According to rSCAN, AlGaLi2O4 (C2/m, #12) has a conventional cell volume of 134.1 Å³, a number of formula units Z of 2 and a volume per atom of 8.380 Å³.

According to r2SCAN+rVV10, AsB4P3 (P-43m, #215) has a conventional cell volume of 96.72 Å³, a number of formula units Z of 1 and a volume per atom of 12.09 Å³.

According to PET-MAD-S 1.6 (machine-learned potential), As8CdZn (P-1, #2) has a conventional cell volume of 231.7 Å³ and a number of atoms in the cell of 10.

According to PBEsol, diamond cubic elemental tin has a conventional cell volume of 279.4 Å³, a number of atoms in the cell of 8 and a volume per atom of 34.92 Å³.

At the PET-OMat-S (machine-learned potential) level, N2NbTa (P-6m2, #187) shows a conventional cell volume (8 atoms) of 88.22 Å³.

According to PBEsol, InN6Sc5 (P2/m, #10) has a conventional cell volume of 136.6 Å³ and a number of atoms in the cell of 12.

At the r2SCAN+U level, BaSrMnWO6 (F-43m) shows a conventional cell volume of 539.6 Å³ and a number of formula units Z of 4.

According to PBEsol, CoK4P2 (R-3m, #166) has a conventional cell volume (hexagonal axes) of 678.7 Å³ and a number of formula units Z of 3.

At the HSE06 level, MgP2Sr2 (Cmc21, #36) shows a conventional cell volume of 536.8 Å³ and a number of formula units Z of 4.

At the r2SCAN+rVV10 level, Ag5Cl12La2 (P-1, #2) shows a conventional cell volume (Z = 1) of 461.5 Å³.

According to PET-OMAD-S (machine-learned potential), Al3CuRh2 (P4/mmm, #123) has a conventional cell volume of 78.18 Å³ and a number of formula units Z of 1.

According to HSE06, zircon-type scandium orthovanadate (I41/amd, #141) has a conventional cell volume of 281.6 Å³, a number of atoms in the cell of 24 and a volume per atom of 11.73 Å³.

At the r2SCAN+U level, NH4FeBP2O8(OH) (P21/c) shows a conventional cell volume (Z = 4) of 744.0 Å³.

According to r2SCAN+U, AsCs2FeO5 (C2221, #20) has a conventional cell volume of 813.6 Å³ and a number of atoms in the cell of 36.

According to PET-MAD-S 1.6 (machine-learned potential), CaFLiSe (P4/nmm, #129) has a conventional cell volume (Z = 2) of 137.1 Å³.

According to r2SCAN+D4, Cl4F6PSb (P4/n, #85) has a conventional cell volume (Z = 2) of 466.3 Å³.

At the r2SCAN level, BeO5Ti2 (Cmcm, #63) shows a conventional cell volume (Z = 4) of 328.6 Å³.

According to PBEsol, AgCs4CuNb2S8 (F222, #22) has a conventional cell volume of 1956 Å³ and a number of atoms in the cell of 64.

According to SevenNet-0 (machine-learned potential), Ba2MgS2I2 (I4/mmm) has a conventional cell volume (14 atoms) of 465.5 Å³.

At the PET-OMat-S (machine-learned potential) level, Sr2CdWS6 (I4/m) shows a conventional cell volume (20 atoms) of 466.8 Å³ and a volume per atom of 23.34 Å³.

According to r2SCAN, H10O16SV8 (P-1, #2) has a conventional cell volume (35 atoms) of 330.8 Å³ and a volume per atom of 9.450 Å³.

At the PET-OMAD-S (machine-learned potential) level, CNb2Si (R-3m, #166) shows a conventional cell volume (hexagonal axes) of 166.7 Å³ and a number of atoms in the cell of 12.

According to Stillinger-Weber (force field), Hg5Se2Te3 (I-4m2, #119) has a conventional cell volume of 628.0 Å³ and a number of atoms in the cell of 20.

At the PET-OMat-S (machine-learned potential) level, Hg5SSe5Zn (Pm, #6) shows a conventional cell volume (12 atoms) of 346.0 Å³.

According to MACE-MPA-0 (machine-learned potential), NbAs (I41md) has a conventional cell volume of 139.6 Å³ and a number of atoms in the cell of 8.

At the PBE+U level, O10TlV4 (C2/m, #12) shows a conventional cell volume of 432.3 Å³ and a number of formula units Z of 2.

At the r2SCAN+rVV10 level, ThCr2Si2-type BaRu2As2 (I4/mmm) shows a conventional cell volume of 211.3 Å³ and a number of formula units Z of 2.

According to PET-MAD-S 1.6+D3(BJ) (machine-learned potential), half-Heusler GePtTi (F-43m, #216) has a conventional cell volume (Z = 4) of 207.4 Å³.

According to LDA, CoFe (Cmmm, #65) has a conventional cell volume of 42.58 Å³ and a number of atoms in the cell of 4.

According to PBEsol, LaLiPtSn (F-43m, #216) has a conventional cell volume of 325.7 Å³, a number of atoms in the cell of 16 and a volume per atom of 20.35 Å³.

At the HISS level, PbSc (Cmcm, #63) shows a conventional cell volume (Z = 4) of 199.7 Å³.

At the r2SCAN level, AsFe3 (Fm-3m, #225) shows a conventional cell volume (16 atoms) of 193.4 Å³.